Simulation summary

crystal  theory  chemical potential excess over saturation [eV]
diamond (C), doped with 10^19 cm⁻³ Be, grown at 1700 °C  Ours   (r2SCAN)  3.31